1. Pt$_{3}$V (space group Pmmn): r2SCAN + SOC orbital moment of V with magnetisation in the [1 0 0.08] direction 0.069 μ_B, orbital moment of V with magnetisation in the [−0.09 0 1] direction 0.071 μ_B
2. Ru$_{3}$Mo (space group Pmmn): r²SCAN atomic volume 14.0 Å^3/atom
3. MgTiN2 (space group Pnma), electrons: r2SCAN + SOC (remark: The undoped crystal's own electrons and holes change the coefficient by 10 μV/K or more up to 10¹⁸ per cm³ at 900 K, and the second set's often at heavier doping and lower temperature too. Those values hang on the gap, and on giving electrons and holes the same relaxation time. r2SCAN usually makes a gap too narrow. HSE06 gives these bands a gap of 1.65 eV) maximum power factor divided by relaxation time at 300 K 6.5 ×10¹⁰ W/(m K² s), maximum power factor divided by relaxation time at 600 K 16 ×10¹⁰ W/(m K² s), maximum power factor divided by relaxation time at 900 K 27 ×10¹⁰ W/(m K² s)
4. SrCuTeF (space group P4/nmm), interstitial F, in the growth that favours it most: r2SCAN with HSE06 band edges defect formation energy of the 0 charge state for E$_{F}$ at the valence band edge 2.81 eV, defect formation energy of the -1 charge state for E$_{F}$ at the valence band edge 2.90 eV